Cr₂CuNiO₈ in C2/m was studied in r2SCAN+U, where its net magnetic moment μ equals 0.00 μB per atom.
CoNi₇Pt₄ in P1̄ was studied in r2SCAN meta-GGA, where its net magnetic moment μ equals 0.76 μB per atom.
Within r2SCAN meta-GGA, CdCuScTe₄Tl₂ in Cm is found to have a net magnetic moment μ of 0.00 μB per atom.
O₁₅SrV₁₀ in Cmce was studied in r2SCAN+U, where its net magnetic moment μ equals 0.00 μB per atom.
Within r2SCAN meta-GGA, Co4Ni3Ga in I4/mmm is found to have a net magnetic moment μ of 1.09 μB per atom.
Ba₂FeO₆Sc in P4/mmm (↑↑↓) was studied in BEEF-vdW, where its net magnetic moment μ equals 0.12 μB per atom.
Br₇Fe₂Tl₂ in Cm was studied in r2SCAN+U+rVV10, where its net magnetic moment μ equals 0.09 μB per atom.
Within r2SCAN meta-GGA, Cd₃SiY₂ in Pmc2₁ is found to have a net magnetic moment μ of 0.00 μB per atom.
Within DFT-LDA, Al₄Co₂NiRu in Pmm2 is found to have a net magnetic moment μ of 0.00 μB per atom.
B₁₂H₁₂Sc in C2/c was studied in r2SCAN meta-GGA, where its net magnetic moment μ equals 0.00 μB per atom.
Mg8Cd7ZnO16 in P-1 was studied in r2SCANh, where its net magnetic moment μ equals 0.00 μB per atom.
ordered NpBr₀.₅Cl₂.₅ in Pm was studied in r2SCAN+rVV10, where its net magnetic moment μ equals 0.00 μB per atom.
MgNiY₄ in F4̄3m was studied in r2SCAN meta-GGA, where its net magnetic moment μ equals 0.14 μB per atom.
Within r2SCAN+rVV10, AlSb₃Zn₃ in C2/m is found to have a net magnetic moment μ of 0.00 μB per atom.
CoNi₂Ti in Amm2 was studied in r2SCAN meta-GGA, where its net magnetic moment μ equals 0.23 μB per atom.
Bi₆O₈Se in P4/mmm was studied in r2SCAN+rVV10, where its net magnetic moment μ equals 0.00 μB per atom.
Within r2SCAN meta-GGA, Li₂MnS₄Zr in P2/m is found to have a net magnetic moment μ of 0.00 μB per atom.
Br₅NpTl in C2/c was studied in r2SCAN+U, where its net magnetic moment μ equals 0.43 μB per atom.
Within r2SCAN meta-GGA, BBe₂N₄P in I4̄ is found to have a net magnetic moment μ of 0.00 μB per atom.
Within r2SCAN+U+rVV10, mcbirneyite (Cu₃O₈V₂) is found to have a net magnetic moment μ of 0.00 μB per atom.
A-site-ordered perovskite Cu₃NaO₁₂Ru₄ was studied in r2SCAN meta-GGA, where its net magnetic moment μ equals 0.30 μB per atom.
Within r2SCAN meta-GGA, a (110) slab of Co₄MnPd in P2/m (8.9 Å thick) is found to have a net magnetic moment μ of 1.98 μB per atom.
Within vdW-DF2, Cs₂I₆LiV in P3̄m1 ([0001] axis strained uniaxially by +2%) is found to have a net magnetic moment μ of 0.20 μB per atom.
Within r2SCAN+rVV10, AsTe₅ in Cmmm is found to have a net magnetic moment μ of 0.00 μB per atom.
H₂SiCO in P4/m was studied in r2SCAN+rVV10, where its net magnetic moment μ equals 0.00 μB per atom.
Within r2SCAN meta-GGA, Fe₂Zn₃ in I4/mmm is found to have a net magnetic moment μ of 1.05 μB per atom.
Within r2SCAN meta-GGA, AgF₈Na₂Sr in P1̄ is found to have a net magnetic moment μ of 0.00 μB per atom.
Within revTPSS, CeIn₅Rh in P4/mmm is found to have a net magnetic moment μ of 0.13 μB per atom.
Within r2SCAN+rVV10, Cl₈Cu₂NaZr in P1̄ is found to have a net magnetic moment μ of 0.08 μB per atom.
Within r2SCAN+D3(BJ), V3S4Se2 in P3m1 (on the lattice of Sn3S4Se2) is found to have a net magnetic moment μ of 0.37 μB per atom.
Within GGA-PBEsol, Ir₅Mn₂Rh₅ in Pmmm (shear strain of +4.5% between the [010] and [100] directions) is found to have a net magnetic moment μ of 0.31 μB per atom.
Ni₁₅Ru₂Y₂ in R3̄m was studied in r2SCAN meta-GGA, where its net magnetic moment μ equals 0.56 μB per atom.